Mg3Pd4Hg2 (space group P-3m1) by HSEsol -> calculated band gap 0.00 eV
antifluorite magnesium stannide (space group Fm-3m), point defect Ho_Mg by r2SCAN with HSE06 band edges (remark: 4f levels left out) -> transition level above valence band (+1/0) 0.14 eV, transition level below conduction band (+1/0) 0.06 eV
PrScTeO6 (space group P-31c) by r2SCAN (remark: 4f levels left out) -> energy above hull 18 meV/atom, density 5.43 g/cm³, formation energy with spin-orbit coupling -2.659 eV/atom
Ba3In2O6 (space group I4/mmm), Ba interstitial migration, ion charge: 2, path: the easiest by HSE06 on a learned potential's paths -> migration barrier 0.62 eV
iron(III) antimonate (space group Cmmm) by HSE06 -> calculated band gap 3.28 eV
La5AgSe8 (space group I-4) by HSE06 -> calculated smallest direct gap 2.388 eV, hole mass (harmonic mean over directions) 1.254 m_e
RbKOs2O8 (space group I-4m2) by HSE06 -> sizes of the largest moments within atomic spheres (Os) 0.33 μB
HgZnSSe (space group P6_3mc) by r2SCAN -> mean electron effective mass 0.07 electron masses
HoAl3(BO3)4 (space group R32), interstitial H by HSE06 (remark: further charges may be stable; 4f levels left out) -> transition level above valence band (+1/-1) 4.56 eV, transition level below conduction band (+1/-1) 2.97 eV
IrO2(110) (P4_2/mnm)/Sb(0001) (R-3m) by r2SCAN+rVV10 -> work of separation 1.38 J/m², shortest distance across 2.01 Å, contact potential 1.76 eV
TlSO2Br (space group Pmmn) by r2SCAN+rVV10 -> electrons per atom (filled shells, Tl 6s) 2.0, band centre from the valence band top (filled shells, Tl 6s) -3.38 eV, electrons per atom (filled shells, Tl 6p) 0.6, band centre from the valence band top (filled shells, Tl 6p) -2.90 eV, electrons per atom (filled shells, S 3p) 2.3, band centre from the valence band top (filled shells, S 3p) -6.14 eV
TaNi2(110) (I4/mmm)/RaF2(111) (Fm-3m) by r2SCAN+rVV10 (remark: this method failed a lab check: work of separation) -> work of separation 1.56 J/m²
Fr2NaMo3F12 (space group R-3m) by r2SCAN+U -> field gradient Vzz (Fr) 2.47 ×10²¹ V/m², field gradient's asymmetry (Fr) 0.00, field gradient Vzz (Na) 0.53 ×10²¹ V/m², field gradient's asymmetry (Na) 0.00, quadrupole coupling size (Na) 1.33 MHz, highest NQR line (Na) 0.667 MHz
La3Ni4Ga2(100) surface (space group C2/m), a half layer of La termination above Ni by r2SCAN -> outer atoms move out from slab middle (La) -0.34 Å
LiNi2Au9 (space group P-3m1) by PBEsol -> volume 15.5 Å³ per atom
amorphous 44.4TiO2–38.6GeO2–17Ta2O5 (mol%) by r2SCAN+rVV10 (remark: a learned potential made the glass) -> density 4.93 g/cm³
titanite-type CaGe2O5 (space group C2/c), -3% strain along [010], no Poisson relaxation by r2SCAN -> mean distance to the nearest neighbour 1.823 Å, shortest distance from Ge to its first shell of neighbours 1.739 Å, longest distance from Ge to its first shell of neighbours 1.939 Å
CaWB4 (space group P6/mmm) by r2SCAN -> states at the Fermi level per eV per atom of its element (Ca 3d) 0.14, states at the Fermi level per eV per atom of its element (W 5d) 0.46, states at the Fermi level per eV per atom of its element (B 2p) 0.093
Ca3SnF2 (space group Cmcm) by r2SCAN+SOC (remark: The undoped crystal's own electrons and holes change the coefficient by 10 μV/K or more up to 10¹⁸ per cm³ at 900 K, and the second set's often at heavier doping and lower temperature too. Those values hang on the gap, and on giving electrons and holes the same relaxation time. r2SCAN usually makes a gap too narrow. HSE06 gives these bands a gap of 1.39 eV) -> undoped Seebeck coefficient (600 K) -597 μV/K, undoped Seebeck coefficient (900 K) -451 μV/K
Hf5MoFe4 (space group P4/mmm) by r2SCAN+SOC -> magnetic anisotropy constant 0.75 MJ/m³, magnetic anisotropy energy 0.19 meV per magnetic atom
Mo deposited on InGaP2(110) by r2SCAN with HSE06 band edges (remark: this method failed a lab check: a barrier's change between two contacts on one III–V crystal; this method failed a lab check: a barrier's change between two nitrides or other such compounds on Si or Ge) -> electron barrier 0.85 eV, hole barrier 0.89 eV
apatite-type barium chloroarsenate by r2SCAN -> mean phonon frequency (Ba) 99 cm-1, mean phonon frequency (As) 325 cm-1, mean phonon frequency (O) 414 cm-1, mean phonon frequency (Cl) 143 cm-1
Li2TaNbSe4 (space group P-6m2) by r2SCAN -> mean Bader charge (Li) 0.89 e, mean Bader charge (Ta) 1.44 e, mean Bader charge (Nb) 1.35 e, mean Bader charge (Se) -1.14 e
Ge3Te4 (space group R-3m) by rev-vdW-DF2 -> density 6.28 g/cm³, energy above competing phases 29 meV/atom, states at Fermi level 0.65 per eV per atom